compound & symmetry & system & theory & remark & result \\
\hline
YCuMo2O8 & P-1, triclinic & - & DFT (r2SCAN) & - & enthalpy of formation -2.4 eV/atom \\
LaFeCuAl5 & Imm2 & - & DFT (r2SCAN) & - & volume scaling exponent of the magnetic moment 1.42; modulus of hydrostatic compression 91.0 GPa \\
V2O5 & Cc, monoclinic & - & DFT (r2SCAN) & - & 46 component of the elastic stiffness tensor in Voigt notation -6.5 GPa \\
Na2Ga2OSe3 & C2, monoclinic & uniaxially strained by +1% along [010] & DFT-PBEsol & - & lowest optical-branch frequency at the BZ center (negative for an imaginary mode) 58.14 cm^-1; mean electronic dielectric constant ε∞ 5.343; n∞ (orientational average) 2.312 \\
CaIn2O4 & Cmcm, orthorhombic & calculated at 600 K & DFT (r2SCAN) & - & median mean free path of heat-carrying phonons 9.8 nm; median group velocity of heat-carrying phonons 3.0 km s⁻¹; median τph (heat carriers) 2.8 ps \\
Fe13Ge3 & Pm-3m & (111) surface, ending in half a plane of Fe over 4 Fe and 4 Fe & DFT (r2SCAN) & - & electron work function 4.0 eV \\
KCdNpCl6 & P-31c, trigonal & - & r2SCAN+U & - & number of 3p electrons per potassium atom in filled states 6.0; occupied K 3p band center relative to the valence band maximum -13.00 eV; number of 4d electrons per cadmium atom in filled states 10; occupied Cd 4d band center relative to the valence band maximum -8.13 eV; number of 6d electrons per neptunium atom in filled states 1.6; number of 5f electrons per neptunium atom in filled states 4.2 \\
LaNiPdZn & R3m, rhombohedral & - & DFT (r2SCAN) & metallic, and in good metals electrons carry most of the heat & B/G ratio 2.97; longitudinal sound velocity 3.95 km s⁻¹; shear sound velocity 1.90 km s⁻¹; average sound velocity 2.14 km s⁻¹; Debye temperature (ΘD) 238 K; κ_min 0.60 W/mK \\
BiOCl on MoSeS & - & - & r2SCAN+rVV10 with HSE06 band edges & - & conduction band lineup (top layer measured from the bottom layer) -0.299 eV \\
CaMgNiGe2 & I-4m2, tetragonal & - & DFT (r2SCAN) & - & average Bader charge of Ca 1.39 e; average Bader charge of Mg 1.57 e; average Bader charge of Ni -0.46 e; average Bader charge of Ge -1.25 e \\
La5P4S & Immm & - & DFT-PBEsol & - & enthalpy of formation -1.7 eV/atom \\
MnFeO4 & P2/c, monoclinic & - & r2SCAN+U & - & 11 component of the elastic stiffness tensor in Voigt notation 274 GPa; 12 component of the elastic stiffness tensor in Voigt notation 157 GPa; 13 component of the elastic stiffness tensor in Voigt notation 142 GPa; 22 component of the elastic stiffness tensor in Voigt notation 324 GPa; 23 component of the elastic stiffness tensor in Voigt notation 140 GPa; 33 component of the elastic stiffness tensor in Voigt notation 374 GPa \\
Ta2NiAu & P4mm, tetragonal & - & DFT (r2SCAN) & elastically unstable & 11 component of the elastic stiffness tensor in Voigt notation 236 GPa; 12 component of the elastic stiffness tensor in Voigt notation 246 GPa; 13 component of the elastic stiffness tensor in Voigt notation 184 GPa; 33 component of the elastic stiffness tensor in Voigt notation 294 GPa; 44 component of the elastic stiffness tensor in Voigt notation 104 GPa; 66 component of the elastic stiffness tensor in Voigt notation 91.8 GPa \\
NaGe3P3 & Pmc2_1, orthorhombic & temperature: 300, mass of: P, mass: 74.9 & Boltzmann equation in r2SCAN, with P's mass set to 74.9 & - & coherence fraction κC/(κP + κC) at 300 K from r2SCAN BTE calculations with one element's mass modified 2.46 %; four-phonon contribution to the total scattering rate of heat-carrying phonons at 300 K with one element's mass modified (BTE, r2SCAN) 10.3 %; mean free path Λ50 at which the normalized cumulative κ_lat reaches 0.5 (r²SCAN BTE, one element's mass modified, T = 300 K) 27.9 nm; κL along a at 300 K (BTE, r2SCAN, one element's mass modified) 9.18 W/mK; r2SCAN lattice thermal conductivity κ_lat in the b direction at 300 K from the Boltzmann transport equation with one element's mass altered 0.70 W/mK; r²SCAN Boltzmann transport lattice thermal conductivity κ_lat along c at 300 K with an artificial mass for one element 1.83 W/mK \\
MoAs2 & C2/m, monoclinic & uniaxially strained by +1.5% along [001] & DFT (r2SCAN) & without LO-TO splitting & top zone-centre optical mode 303 cm^-1 \\
La2ScGaO6 & P2_1/c, monoclinic & - & DFT (r2SCAN) & - & rms vibrational amplitude of lanthanum along a single axis at T = 298 K 0.072 Å; rms vibrational amplitude of scandium along a single axis at T = 298 K 0.061 Å; rms vibrational amplitude of gallium along a single axis at T = 298 K 0.060 Å; rms vibrational amplitude of oxygen along a single axis at T = 298 K 0.082 Å \\
Sr2NbN3 & C2/c, monoclinic & vanadium incorporated on the Nb sublattice & hybrid DFT (HSE06) & - & transition level (+3/+4) above Ev 0.16 eV; transition level (+3/+4) below Ec 3.20 eV; transition level (0/+3) above Ev 0.23 eV; transition level (0/+3) below Ec 3.13 eV; acceptor level (-1/0) above Ev 2.89 eV; acceptor level (-1/0) below Ec 0.47 eV \\